Calculated properties

r²SCAN run on AlBHfO₅ (P2₁/c, no. 14) finished: conventional cell volume = 320.6 Å³, number of atoms in the cell = 32
r²SCAN run on Mg₂O₄Si (I4̄2d, no. 122) finished: conventional cell volume (28 atoms) = 309.8 Å³
PBEsol run on AuIn₃Pd₄ (P6̄m2, no. 187) finished: conventional cell volume (8 atoms) = 144.8 Å³
r²SCAN run on BO₄ScV (Pnma, no. 62) finished: conventional cell volume = 276.4 Å³, number of formula units Z = 4, volume per atom = 9.870 Å³
r2SCAN+rVV10 run on AsGaIn₃P₃ (Amm2, no. 38) finished: conventional cell volume (16 atoms) = 395.4 Å³, volume per atom = 24.71 Å³
SOGGA run on TiIrRhPt (Pmmm) finished: conventional cell volume = 55.96 Å³, number of formula units Z = 1
r²SCAN run on PRhSc (Pnma, no. 62) finished: conventional cell volume = 181.1 Å³, number of formula units Z = 4
r2SCAN+rVV10 run on CrTe₄Zr (P2/m, no. 10) finished: conventional cell volume (6 atoms) = 171.4 Å³, volume per atom = 28.56 Å³